We ran DFT (r2SCAN) on AuCoO<sub>2</sub> (space group #166) and found that its unit cell volume (hexagonal axes, 12 atoms) is 131.4 Å³.

We ran MACE-MPA-0 (machine-learned potential) on niobium monoselenide (NbSe) (space group #187) and found that its unit cell volume (2 atoms) is 35.12 Å³ and its volume per atom is 17.56 Å³.

When Mg2Cd3ZnS6 (space group C222) is calculated with PET-OMAD-S (machine-learned potential), the unit cell volume is 551.8 Å³ and the number of formula units Z is 2.

When yttrium orthoaluminate (YAlO<sub>3</sub>) (space group #167) is calculated with DFT (PBEsol), the cell volume V (hexagonal axes, 30 atoms) is 301.4 Å³.

When KGdTe<sub>4</sub> (space group #125) is calculated with DFT (PBE), the cell volume (Z = 2) is 423.8 Å³ and the volume per atom is 35.32 Å³.

We ran DFT (PBEsol) on Cs<sub>2</sub>InCl<sub>5</sub> (space group #123) and found that its unit cell volume (Z = 1) is 277.0 Å³.

When ordered In<sub>0.5</sub>Ga<sub>0.5</sub>Se (space group #156) is calculated with MACE-MPA-0+D3(BJ) (machine-learned potential), the volume of the unit cell is 218.7 Å³ and the number of atoms in the cell is 8.

When BaBr<sub>2</sub>Cl<sub>4</sub> (space group #97) is calculated with DFT (r2SCAN), the volume of the unit cell is 456.8 Å³, the number of atoms in the cell is 14 and the volume per atom is 32.63 Å³.

We ran DFT (r2SCAN) on LaYSi<sub>2</sub> (space group #109) and found that its unit cell volume (16 atoms) is 385.0 Å³.

When UNiSn<sub>2</sub> (space group #129) is calculated with PET-OMat-S (machine-learned potential) (remark: not the ground state), the unit cell volume is 172.6 Å³ and the number of atoms in the cell is 8.

When Ti<sub>3</sub>Cu (space group #221) is calculated with DFT-LDA, the volume of the unit cell (Z = 1) is 58.27 Å³.

When K<sub>2</sub>ThCl<sub>6</sub> (space group #189) is calculated with r2SCAN+rVV10, the cell volume V is 232.5 Å³ and the number of atoms in the cell is 9.